formula & symmetry & theory & remark & total spin moment [μB/formula unit] \\
\hline
Ag$_{3}$TcBr$_{2}$Cl$_{6}$ & #12 & r²SCAN+rVV10 & - & 2.00 \\
β-MnS & F-43m & PBE+U & in its own antiferromagnetic order & 0.00 \\
Cu$_{2}$B$_{2}$O$_{3}$I$_{2}$ & #150 & r2SCAN meta-GGA & - & 0.00 \\
AlN & #129 & r²SCAN+rVV10 & - & 0.00 \\